First-principles data

| Formula | Space group | System | Functional | Remark | Result |
|---|---|---|---|---|---|
| rubidium iron feldspar (RbFeSi3O8) | - | - | r2SCAN+U | - | hole mass (at 3° from c) 5.0 m_e; hole mass (at 20° from [1−10]) 18 m_e; hole mass (at 14° from the normal to the ac plane) 44 m_e |
| Bi3AsSe6 | R3m, #160 | +1% isotropic strain within the (0001) plane | SevenNet-0+D3(BJ) (machine-learned potential) | - | lowest optical phonon at the zone centre (negative if imaginary) -55.49 cm⁻¹ |
| MgNi | P63/mmc | - | DFT (r2SCAN) | - | electrons per atom (filled shells, Ni 3d) 9.0; band centre from the Fermi level (filled shells, Ni 3d) -1.58 eV |
| Sc4S3 | Cmmm, #65 | - | DFT (r2SCAN) | - | bulk modulus 93 GPa |
| Fe3Co4Ni5 | P2/m, #10 | zinc dopant on a nickel site (Zn(Ni)) (site 1 of 3), sublattice concentration 1/10 | DFT (r2SCAN) | - | lattice constant a 4.985 Å; lattice constant b 3.547 Å; lattice constant c 7.795 Å; mean distance from the doped site to its 12 nearest neighbours 2.520 Å; change in volume per atom 1.011 % |
| Cr2O(PO4) | C2/c, #15 | - | r2SCAN+U | - | bulk over shear modulus 2.02; longitudinal sound speed 8.22 km/s; transverse sound speed 4.49 km/s; mean sound speed 5.00 km/s; Debye temperature 666 K; minimum lattice thermal conductivity 1.9 W/(m K) |
| VNi15Cu4 | P4/mmm | - | DFT (r2SCAN) | - | site moments (V) -0.23 μB |
| PtAu2Zn | P4mm, #99 | mercury dopant on a zinc site (Hg(Zn)), sublattice concentration 1/8 | hybrid DFT (HSE06) | - | density of states within about 0.4 eV of the Fermi level 0.249 states/eV per atom |
| amorphous Al0.8Zr0.2O1.6/Si gate stack | - | - | dielectric-dependent PBE0 | a learned potential made the glass; this method failed its lab check | calculated insulator gap 6.919 eV |
| Ba5Sb2O2 | P4/mmm | electrons | HSE06 with spin–orbit coupling | - | Seebeck coefficient at 600 K (doping 1e+18 per cm³) -436 μV/K; Seebeck coefficient at 600 K (doping 1e+19 per cm³) -246 μV/K; Seebeck coefficient at 600 K (doping 1e+20 per cm³) -95 μV/K |
| RbLaCuO3 | C2/m | - | DFT (r2SCAN) | - | electron mass (along b) 0.67 m_e; electron mass (at 3° from a) 21 m_e |
| CaO2 | Pna21, #33 | -1% isotropic strain within the (001) plane | DFT (r2SCAN) | - | volume 12 Å³/atom |
| Nb3Ni2Si(110) surface | Cmcm, #63 | spin-paired calculation | DFT (r2SCAN) | - | surface energy 2.5 J/m2 |
| C12H11BrN2O2 | P-1 | - | r2SCAN+rVV10 | - | electron density of states mass 3.2 m_e; effective density of conduction states at 300 K 1.4e+20 per cm³; distance to the next conduction band 0.23 eV; hole mass 4.9 m_e; hole density of states mass 7.6 m_e; effective density of valence states at 300 K 5.2e+20 per cm³ |
| Ag5Cu3 | I4mm, #107 | - | r2SCAN+SOC | doubtful: it includes the strain energy of another functional's geometry | energy of formation 0.1 eV/atom |
| Li3TiV2O6 | P-1, #2 | - | r2SCAN+U | - | energy above hull 11 meV/atom; density 4.08 g/cm³ |